Ba4Pt11In (space group R-3m); r²SCAN; total magnetic moment: 0.00 μB per formula unit
PbAl2O4 (space group Ama2); r²SCAN; net moment: 0.00 μB per formula unit
BeAl2C2 (space group P63mc); GGA-PBE; magnetic moment: 0.00 μB per formula unit
La7Nb16N32 (lanthanum niobium nitride) (space group Pm); r²SCAN; magnetic moment: 0.00 μB per formula unit